Calculated properties

r2SCAN predicts that ordered Mg7In0.5Ga0.5 (space group P4/mmm, no. 123) has an unscreened intraband plasma energy of 7.36 eV, a lowest-energy plasmon of 11.32 eV, a plasmonic figure of merit −ε′/ε″ at 633 nm of 2.4, a fraction of incident sunlight absorbed by an opaque specimen of 12 %, a T_vis of a 10 nm film of 21 % and a width of the energy range where the principal components of Re ε differ in sign of 0.00 eV. r2SCAN predicts that ZrRhPdCu (space group F-43m, no. 216) has an unscreened intraband plasma energy of 4.20 eV, a lowest-energy plasmon of 12.93 eV, a fraction of incident sunlight absorbed by an opaque specimen of 42 %, a T_vis of a 10 nm film of 24 % and an average interband ε₂ between 800 and 2500 nm of 35. r2SCAN gives Ca3Ag2Ga9 (space group Immm) an unscreened intraband plasma energy of 3.60 eV, a minimum principal-axis bare plasma energy ħω_p,min of 2.78 eV, a lowest-energy plasmon of 13.40 eV, a plasmonic figure of merit −ε′/ε″ at 633 nm of 0.12, a fraction of incident sunlight absorbed by an opaque specimen of 38 % and a T_vis of a 10 nm film of 14 %. r2SCAN predicts that MgPtO2 (space group Cmmm, no. 65) has an unscreened intraband plasma energy of 4.87 eV, a minimum principal-axis bare plasma energy ħω_p,min of 0.50 eV, a lowest-energy plasmon of 4.18 eV, an energy width of the transparent range above the plasmon of 0.59 eV, a plasmonic figure of merit −ε′/ε″ at 633 nm of 0.85 and a fraction of incident sunlight absorbed by an opaque specimen of 44 %. r2SCAN gives NiZnSn (space group P4/nmm, no. 129) an unscreened intraband plasma energy of 6.29 eV, a minimum principal-axis bare plasma energy ħω_p,min of 6.21 eV, a lowest-energy plasmon of 14.16 eV, a fraction of incident sunlight absorbed by an opaque specimen of 39 %, a T_vis of a 10 nm film of 31 % and a width of the energy range where the principal components of Re ε differ in sign of 0.00 eV. r2SCAN gives YFe5 (space group F-43m, no. 216) an unscreened intraband plasma energy of 3.31 eV, a lowest-energy plasmon of 8.79 eV, a plasmonic figure of merit −ε′/ε″ at 633 nm of 0.23, a fraction of incident sunlight absorbed by an opaque specimen of 38 %, a T_vis of a 10 nm film of 19 % and an average interband ε₂ between 800 and 2500 nm of 41. r2SCAN predicts that SrMgIn2Al (space group I-4m2, no. 119) has an unscreened intraband plasma energy of 4.22 eV, a minimum principal-axis bare plasma energy ħω_p,min of 2.75 eV, a lowest-energy plasmon of 11.45 eV, a fraction of incident sunlight absorbed by an opaque specimen of 42 %, a T_vis of a 10 nm film of 17 % and a width of the energy range where the principal components of Re ε differ in sign of 0.37 eV. r2SCAN predicts that HfZrZn (space group I4mm, no. 107) has an unscreened intraband plasma energy of 4.07 eV, a minimum principal-axis bare plasma energy ħω_p,min of 3.15 eV, a lowest-energy plasmon of 15.69 eV, a fraction of incident sunlight absorbed by an opaque specimen of 45 %, a T_vis of a 10 nm film of 19 % and a width of the energy range where the principal components of Re ε differ in sign of 0.00 eV.